Simulation summary

1. Be2ZnSSe2 (space group Cmc21): DFT-r2SCAN unit-cell volume (Z = 4) 429.8 Å³
2. GaRu₂Sc₂ (space group Immm): DFT-r2SCAN unit-cell volume (Z = 2) 175.3 Å³